Q: What does HSE06+BSE give for TaLaBa₂O₆ [C2/m] (remark: doubtful)?
A: The ground-state direct-exciton binding energy is 0.614 eV and the refractive index n at 589 nm with electron-hole interaction is 2.187.

Q: What does r²SCAN give for Ti2Fe3Al [P4/mmm]?
A: The unscreened plasma energy of the conduction electrons is 4.04 eV, the minimum unscreened ħω_p over polarizations is 3.63 eV, the energy of the lowest plasmon mode is 17.14 eV, the solar absorptance of an opaque sample is 47 %, the luminous transmittance T_lum for a 10 nm thin film is 14 % and the hyperbolic bandwidth is 0.00 eV.

Task: estimate the r²SCAN result for Ni₅Ca₂Si₄ [Fmmm].
Answer: avg. Bader vol. (Ca) 13.0 Å³, avg. Bader vol. (Ni) 15.3 Å³ and avg. Bader vol. (Si) 15.4 Å³

Q: What does r²SCAN+rVV10 shifted to the HSE06 gap give for PaDy₂K₂S₆ [C2/m]?
A: The RI (λ = 589 nm, ⊥ ab plane) is 2.08, the a-axis refractive index at 589 nm is 2.59 and the real part of the refractive index for E ∥ b at 589 nm is 2.59.